Calculated properties

Task: estimate the HSE06 hybrid DFT result for TiPtCuAl [F$\bar{4}$3m, #216].
Answer: theoretical band gap 0.00 eV

Task: estimate the HSE06 hybrid DFT result for MnCo$_{4}$Ni$_{4}$ [I4/mmm, #139].
Answer: theoretical band gap 0.00 eV

Task: estimate the HSE06 hybrid DFT result for SrAg$_{2}$GaAl [Imm2, #44].
Answer: theoretical band gap 0.00 eV

Q: What does r2SCAN meta-GGA give for Pd8In2P [P4/mmm]?
A: The theoretical band gap is 0.00 eV.